Simulation summary

Calculations on In incorporated on the Pd sublattice (site 4 of 5) in TaFePd₁₄ (P4/mmm, #123) (site fraction 1/28) with HSE03 yield a DOS near EF (about ±0.4 eV) of 0.519 states/eV per atom, a spin polarization near the Fermi level of -15.42 %, a total spin moment per cell of 8.891 μ_B and a maximum local spin moment of 3.816 μ_B.
With r2SCAN+rVV10, we obtain for CsLuBeSe3 (Cmcm) a convex hull distance ΔE_hull of 0.0 meV atom⁻¹, a cohesive energy of the solid of 4.52 eV per atom and a crystal density of 5.56 g/cm^3.
With r2SCAN+rVV10 shifted to the HSE06 gap, we obtain for LiCd2AlTe4 (I-4) a computed onset energy in excess of the band gap Eg of 0.05 eV, a lowest photon energy with direct absorption coefficient α_dir ≥ 10 μm⁻¹ of 3.26 eV, an α_dir(589 nm) of 0.00 per μm and a limiting efficiency of a 0.5-micrometre-thick solar cell based on the direct absorption spectrum of 13.6 %.
With r2SCAN+SOC, we obtain for Ca₂CoAuN (P4/mmm, #123) an orbital moment per Co atom (M ∥ c) of 0.053 μ_B and a local orbital moment on Co for spin quantisation along the a axis of 0.053 μ_B.
Calculations on Sn2BO3Br (P321) (on the lattice of Pb2BO3Br) with r2SCAN meta-GGA yield a computed energy band gap of 3.00 eV.
Calculations on CaC₂ (C2/m, #12) with r2SCAN meta-GGA yield a shear modulus μ of 35 GPa and a Young's modulus E of 91 GPa.
With r2SCAN meta-GGA, we obtain for Hf₃NiRu₂GaAl₂ (Amm2, #38) a λ_dip (reflectance) of 530 nm and a reflectivity at the bottom of the spectral dip of 49 %.
With r2SCAN meta-GGA, we obtain for BaNb₂O₆ (Fd3̄m, #227) a crystal density of 5.05 g/cm^3, an E_compound − E_competing phases of 143 meV atom⁻¹ and a cohesive energy of the solid of 6.53 eV per atom. In experiments on BaNb2O6 (phase not stated), the density is 5.44 g/cm³.
With r2SCAN+rVV10, we obtain for P63/mmc V2GaC(10-10) on Fm-3m SrSe(100) (remark: this method failed a lab check: work of separation) a work of separation W_sep of 0.70 J/m^2.
Calculations on an O-site vacancy in NASICON NaSn₂(PO₄)₃ (R3̄c, #167) (site (0.02, 0.19, 0.91), multiplicity 36, Wyckoff letter f) with r2SCAN with HSE06 band edges (remark: further charges may be stable) yield an ε(2+/0) − Ev of 2.34 eV and an Ec − ε(2+/0) of 3.02 eV.
With r2SCAN+SOC, we obtain for La₃VN₅ (I4/mcm, #140) a spin contribution to the magnetization of 0.08 T.
With PBEsol+DMFT, we obtain for Hf₂Co₃Al (Cmmm, #65) a maximum long-time d-shell magnetic moment in the paramagnetic phase of 0.422 μ_B, a largest equal-time local magnetic moment of any d shell of 1.462 μ_B and a quasiparticle mass enhancement factor m*/mb of 1.651.
Calculations on ZrP₂O₆F₂ (P3̄m1, #164) with r2SCAN+rVV10 and r2SCAN yield a Fröhlich coupling constant α for electrons of 3.63, a polaron binding energy E_pol (electron) of 298 meV, an electron polaron effective mass of 3.5 m_e, a Fröhlich coupling constant α for holes of 5.18, a polaron binding energy Ep (holes) of 435 meV and a mean LO phonon frequency ωLO of 78 meV.
With r2SCAN meta-GGA, we obtain for the (010) surface of HfSn2O6 (Pnnm) a specific surface energy of 1.47 J/m^2.
Calculations on CaAlSiO4F (C2/c) with r2SCAN meta-GGA yield a shear modulus μ of 82.7 GPa, a Young's modulus E of 207 GPa, a Poisson coefficient of 0.25, a crystal density of 3.44 g/cm^3, a bulk modulus (K) of 134 GPa and a Ranganathan–Ostoja-Starzewski anisotropy index of 0.93.
With r2SCAN meta-GGA, we obtain for Rh₅ZnGa₄ (P4/mmm, #123) a nearest-neighbour Rh–Ga distance of 2.54 angstrom and a nearest-neighbour Rh–Zn distance of 2.62 angstrom.
With r2SCAN meta-GGA, we obtain for PbRe2O8 (P31m) a position of the strongest infrared absorption band of 883 1/cm, a band strength A of the most intense IR absorption of 2766 km/mol, a sum of IR intensities of 6411 km/mol and an ωLO,max of 1015 1/cm.
With r2SCAN+rVV10 shifted to the HSE06 gap, we obtain for Na₂InGaBr₄ (P2/m, #10) a refractive index at 589 nm for light polarized along a of 2.12, a b-axis refractive index at 589 nm of 2.13 and a RI (λ = 589 nm, ⊥ ab plane) of 2.20.
With r2SCAN meta-GGA, we obtain for Ba₂₄Nb₁₅SbO₆₄ (R3m, #160) a formation enthalpy of -3.11 eV per atom.
Calculations on GeSiON₂ (Cm, #8) with r2SCAN meta-GGA yield a main Raman peak position of 251 1/cm, an area fraction of the most intense Raman line in per cent of 40, a Raman efficiency (strongest line) of 110 ×10⁻⁹ per cm per sr, a Raman efficiency (total) of 270 ×10⁻⁹ per cm per sr and an isotropic average of the electronic dielectric tensor of 3.51.
Calculations on Sc4Zr2Sn3N3 (C2/c) with r2SCAN meta-GGA yield a Sc 3d partial density of states at the Fermi level per eV per Sc atom of 0.38, a Zr 4d partial density of states at the Fermi level per eV per Zr atom of 0.63, a Sn 5s partial density of states at the Fermi level per eV per Sn atom of 0.025, a Sn 5p partial density of states at the Fermi level per eV per Sn atom of 0.24 and a N 2p partial density of states at the Fermi level per eV per N atom of 0.046.
With HSE06+SOC, we obtain for MgHfNi2Bi2 (I-42d) a ni(300 K) of 1.3e+17 cm^-3, a ni(600 K) of 4.6e+18 cm^-3 and a ni(900 K) of 2.1e+19 cm^-3.
Calculations on HfSiC₂ (Pmc2₁, #26) with r2SCAN meta-GGA (remark: doubtful) yield an electron effective mass of 0.75 m_e.
With r2SCAN meta-GGA, we obtain for La₆O₆SeS₂ (P3̄1m, #162) an electron effective mass of 0.93 m_e.
Calculations on MgHg₂CdGe₂Si₂P₈ (P4̄, #81) with r2SCAN meta-GGA yield a hydrogenic acceptor binding energy of 23.4 meV, an effective acceptor Bohr radius aA of 21.7 angstrom and an effective static dielectric constant seen by a point charge of 13.9.
With r2SCAN+rVV10 with HSE06 band edges, we obtain for Mn incorporated on the Ta sublattice in Tl₃Cu₃Ta₂S₈ (C2, #5) (at the chemical potential limit most favorable to the defect) a defect formation energy ΔHD,q (q = -1, EF = EV) of 1.89 eV, a defect formation energy ΔHD,q (q = -2, EF = EV) of 3.43 eV and a defect formation energy ΔHD,q (q = -3, EF = EV) of 5.18 eV.
With a thermal average over PBEsol's bands (fitted to HSE06's, with spin-orbit coupling), we obtain for ZnBeSe₂ (I4̄2d, #122) a hole conductivity effective mass (HSE06 bands) of 0.654 m_e.
Calculations on K₂Cr₂TiS₆ (C2/m, #12) with r2SCAN+SOC yield a MCA constant of 0.015 MJ/m³ and an E_MAE of 0.011 meV per magnetic atom.
Calculations on TaSe₃ (P2₁/m, #11) with r2SCAN+rVV10 yield a formation enthalpy of -0.74 eV per atom.
Calculations on Re2CoAl3 (P4/mmm) with DFT (PBEsol) (remark: without LO-TO splitting) yield a highest phonon wavenumber at q = 0 (without LO–TO splitting) of 384 1/cm.
With r2SCAN meta-GGA, we obtain for Au₂Ge (Fm3̄m, #225) (same cell size and shape as Au₂Si) a bulk modulus of 164 GPa.
With r2SCAN+rVV10, we obtain for Nb₀.₃₇Al₀.₃₅La₀.₂₈O₁.₈₇ glass (remark: a learned potential made the glass) a volumetric mass density of 4.85 g/cm^3.